{"compound": "body-centered cubic sodium", "method": "r²SCAN, at 300 K with vibrations", "unit-cell volume [Å³]": 79.12, "number of atoms in the cell": 2}
{"compound": "CoGe2", "space_group": "I4/mcm", "method": "WC", "volume of the conventional unit cell (12 atoms) [Å³]": 165.7}
{"compound": "Ba3SiO5", "space_group": "P-43m", "method": "rigid-ion Morse (force field)", "unit-cell volume [Å³]": 170.5, "number of atoms in the cell": 9, "volume per atom [Å³]": 18.95}
{"compound": "InMn", "space_group": "P4/mmm", "method": "TM", "cell volume V [Å³]": 33.00, "number of formula units Z": 1, "volume per atom [Å³]": 16.50}
{"compound": "Sr7TiN6", "space_group": "Pbcn", "method": "r2SCAN meta-GGA", "volume of the unit cell (Z = 4) [Å³]": 1070}
{"compound": "B₅AlP₅As", "space_group": "P3m1", "method": "r2SCAN meta-GGA", "unit cell volume (Z = 1) [Å³]": 159.5, "volume per atom [Å³]": 13.29}
{"compound": "SrCaSb2N2", "space_group": "Pm", "method": "r²SCAN+D3(BJ)-ATM", "volume of the conventional unit cell [Å³]": 132.9, "number of atoms in the cell": 6}
{"compound": "AlScGaInO₆", "space_group": "R3", "method": "SevenNet-l3i5 (machine-learned potential)", "unit cell volume (hexagonal axes, Z = 3) [Å³]": 327.2}
{"compound": "silver (Ag)", "space_group": "Pm-3n", "method": "HSE06 hybrid DFT", "unit cell volume [Å³]": 146.4, "number of atoms in the cell": 8}
{"compound": "zinc-blende ZnS", "space_group": "F-43m", "method": "r2SCAN meta-GGA", "cell volume (8 atoms) [Å³]": 156.6}
{"compound": "Ga₃Ta₄Hf₄Si", "space_group": "P2", "method": "GGA-PBEsol", "unit cell volume (12 atoms) [Å³]": 209.2}
{"compound": "Ga₂InBAs₃P", "space_group": "Cm", "method": "GGA-PBEsol", "volume of the unit cell (16 atoms) [Å³]": 332.7}
{"compound": "Li4(O2)F2", "space_group": "P63/mmc", "method": "rev-vdW-DF2", "cell volume (16 atoms) [Å³]": 133.3}
{"compound": "CdO", "space_group": "Fm-3m", "method": "MS2", "cell volume (Z = 4) [Å³]": 103.7, "volume per atom [Å³]": 12.96}
{"compound": "cubic gallium antimonide", "method": "DFT-LDA", "conventional cell volume (8 atoms) [Å³]": 220.8, "volume per atom [Å³]": 27.60}
{"compound": "InIrPdCa₂", "space_group": "Pnma", "method": "GGA-PBEsol", "unit cell volume [Å³]": 436.6, "number of atoms in the cell": 20, "volume per atom [Å³]": 21.83}
{"compound": "Zn₄Cd₃HgTe₈", "space_group": "R3m", "method": "Stillinger-Weber (force field)", "volume of the unit cell (hexagonal axes) [Å³]": 1487, "number of formula units Z": 3}
{"compound": "ordered Ga₀.₄Al₀.₆P", "space_group": "Imm2", "method": "GFN1-xTB (tight binding)", "unit cell volume [Å³]": 436.3, "number of atoms in the cell": 20}
{"compound": "PbPd₅Sb", "space_group": "P4/mmm", "method": "DFT-LDA", "volume of the unit cell (Z = 1) [Å³]": 119.2, "volume per atom [Å³]": 17.03}
{"compound": "ScTaN2", "space_group": "P63/mmc", "method": "GGA-PBEsol", "volume of the conventional unit cell [Å³]": 84.64, "number of formula units Z": 2}
{"compound": "Li2SnPoO6", "space_group": "R3", "method": "r²SCAN+rVV10", "unit-cell volume (hexagonal axes) [Å³]": 327.0, "number of atoms in the cell": 30}
{"compound": "Ba₈As₂Se₅", "space_group": "I4/mmm", "method": "HSE06+D3", "volume of the unit cell [Å³]": 1121, "number of formula units Z": 2}
{"compound": "Pt₃YbB₂", "space_group": "P6/mmm", "method": "r²SCAN-L", "unit cell volume [Å³]": 84.16, "number of atoms in the cell": 6}
{"compound": "Ti₆Ge₃As₂", "space_group": "Ibam", "method": "r2SCAN meta-GGA", "volume of the conventional unit cell [Å³]": 691.2, "number of atoms in the cell": 44}
{"compound": "iron(III) tantalate (FeTaO₄)", "space_group": "F222", "method": "GGA-PBEsol", "cell volume (Z = 4) [Å³]": 292.1, "volume per atom [Å³]": 12.17}
{"compound": "AgRbC₂N₂", "space_group": "R-3", "method": "PET-OMat-S (machine-learned potential)", "unit cell volume (hexagonal axes, 54 atoms) [Å³]": 1502}
{"compound": "bismuth germanate (Bi₄Ge₃O₁₂)", "space_group": "I4/mmm", "method": "r²SCAN+D3(BJ)", "volume of the conventional unit cell (38 atoms) [Å³]": 449.7}
{"compound": "V₇Ta₃O₂₅", "space_group": "P4/n", "method": "r2SCAN meta-GGA", "volume of the unit cell [Å³]": 886.2, "number of formula units Z": 2}
{"compound": "GaMn₄C", "space_group": "I422", "method": "MS-B86bl", "remark": "not the ground state; doubtful", "unit-cell volume (Z = 2) [Å³]": 120.4}
{"compound": "NiTbBN", "space_group": "P4/nmm", "method": "r2SCAN meta-GGA", "cell volume V [Å³]": 91.60, "number of formula units Z": 2}
{"compound": "Bi₂Ge₂S₅", "space_group": "P2₁/m", "method": "r²SCAN+rVV10", "volume of the unit cell (18 atoms) [Å³]": 407.0}
{"compound": "K2CuNbS4", "space_group": "Fddd", "method": "r²SCANh", "unit cell volume (Z = 8) [Å³]": 1700}